Simulation summary

Sr4Mn3O9 (P321, #150) / r2SCAN+U / density: 5.24 g/cm³
Sr2As2O7 (C2/m) / r²SCAN / shear modulus: 27.3 GPa / Young's modulus: 72.9 GPa / Poisson ratio: 0.34 / density: 4.06 g/cm³ / hydrostatic bulk modulus: 72.6 GPa / universal anisotropy index: 3.6
MoPd (R-3m, #166) / HSE (remark: doubtful: it includes the strain energy of another functional's geometry) / formation energy: 0.16 eV/atom
Ni5SbP (P4/mmm, #123) / r²SCAN / reflectance (450 nm): 47 % / reflectance (550 nm): 50 % / reflectance (633 nm): 56 % / reflectance (650 nm): 57 %
Mg3ZnSe3Te (Pmm2, #25) / HSE / calculated smallest direct gap: 2.611 eV
Rb2Hg7 (P-3m1, #164) / r²SCAN / plasma frequency: 3.52 eV / rms Fermi velocity: 6.94 ×10⁵ m/s / resistivity times mean free path: 28.8 ×10⁻¹⁶ Ω m² / lowest plasma frequency: 3.50 eV / highest plasma frequency: 3.54 eV / resistivity times mean free path along best axis: 27.1 ×10⁻¹⁶ Ω m²
Tl2TiCl6 (Fm-3m, #225) / r2SCAN+rVV10 shifted to the HSE06 gap / onset of direct absorption at 10 per μm: 3.60 eV / direct absorption at 589 nm: 0.00 per μm / efficiency of an ideal solar cell 0.5 μm thick by direct absorption: 1.7 %
(10-10) LaPt2B surface (P6222, #180), a half layer of LaB termination above 2 Pt / r²SCAN / surface energy: 1.50 J/m2